tetragonal Cs3Mg2F7 in I4/mmm by DFT-HSE06 => calculated Eg^dir 8.53 eV, ρ_calc 4.65 g/cm3, decomposition energy ΔEd (compound minus competing phases) 39 meV per atom
tetragonal Rb2NbO3F in I4mm by DFT-HSE06 => calculated Eg^dir 3.88 eV
Rb2NaTlCl6 in Fm-3m by DFT-HSE06 => calculated Eg^dir 3.24 eV
tetragonal RbInSb2 in I-42d by r2SCAN+rVV10 => calculated Eg^dir 1.21 eV